DFT results

Calculations on C$_{7}$H$_{12}$ClO$_{6}$P in P$\bar{1}$, no. 2 with r2SCAN+rVV10 shifted to the HSE06 gap yield a refractive index n at 28° from [100] (λ = 589 nm) of 1.62, an index of refraction at 589 nm for light polarized 28° from the c-axis of 1.71 and a refractive index for 589 nm light polarised at an angle of 3° to the b-axis of 1.78.

Calculations on ZnBe$_{2}$F$_{6}$ in C2/c, no. 15 with r2SCAN shifted to the HSE06 gap yield a long-wavelength refractive index of 1.38, a high-frequency dielectric constant of 1.91, a real part of the complex refractive index at 589 nm of 1.38, a long-wavelength refractive-index anisotropy of 0.006, a birefringence Δn at 589 nm of 0.006 and an Abbe coefficient of 130.

Calculations on MnHf$_{3}$Se$_{8}$ in R$\bar{3}$m, no. 166 with r2SCAN+rVV10 yield a mean Bader effective charge Q$_{B}$ of Mn of 1.18 e, a mean Bader effective charge Q$_{B}$ of Hf of 2.08 e and a mean Bader effective charge Q$_{B}$ of Se of -0.93 e.

Calculations on MgNb$_{2}$Co$_{2}$ in P4/mbm, no. 127 with DFT (r2SCAN) yield a reflectivity at 450 nm of 57 %, a reflectivity at 550 nm of 56 %, a reflectivity at 633 nm of 55 % and a reflectivity at 650 nm of 56 %.